Calculated properties

[r2SCAN+SOC] CuInTe2 (I-42d), holes (remark: The undoped crystal's own electrons and holes change the coefficient by 10 μV/K or more up to 10¹⁸ per cm³ at 600 K and up to 10¹⁹ at 900 K, and the second set's often at heavier doping and lower temperature too. Those values, of which some even have their sign reversed, hang on the gap, and on giving electrons and holes the same relaxation time. r2SCAN usually makes a gap too narrow. HSE06 gives these bands a gap of 0.80 eV): Seebeck coefficient at 900 K (doping 1e+18 per cm³) = -91 μV/K, Seebeck coefficient at 900 K (doping 1e+19 per cm³) = 263 μV/K, Seebeck coefficient at 900 K (doping 1e+20 per cm³) = 223 μV/K, Seebeck coefficient at 900 K (doping 1e+21 per cm³) = 98 μV/K
[HSE06+SOC] K2NaGaAs2 (Ibam), mobile holes (h⁺): Seebeck coefficient at 900 K (doping 1e+18 per cm³) = 753 μV/K, Seebeck coefficient at 900 K (doping 1e+19 per cm³) = 555 μV/K, Seebeck coefficient at 900 K (doping 1e+20 per cm³) = 359 μV/K, Seebeck coefficient at 900 K (doping 1e+21 per cm³) = 180 μV/K
[HSE06+SOC] InAlO2 (R-3m), mobile holes (h⁺): Seebeck coefficient at 900 K (doping 1e+18 per cm³) = 112 μV/K, Seebeck coefficient at 900 K (doping 1e+19 per cm³) = 187 μV/K, Seebeck coefficient at 900 K (doping 1e+20 per cm³) = 92 μV/K
[r2SCAN+SOC] Zr3SnO8 (I-42m), mobile holes (h⁺): Seebeck coefficient at 900 K (doping 1e+18 per cm³) = 887 μV/K, Seebeck coefficient at 900 K (doping 1e+19 per cm³) = 689 μV/K, Seebeck coefficient at 900 K (doping 1e+20 per cm³) = 491 μV/K, Seebeck coefficient at 900 K (doping 1e+21 per cm³) = 294 μV/K